First-principles data

Within DFT (r2SCAN), ZnKP (space group P6$_{3}$/mmc) is found to have a volume of the conventional unit cell of 144.6 Å³, a number of atoms in the cell of 6 and a volume per atom of 24.10 Å³.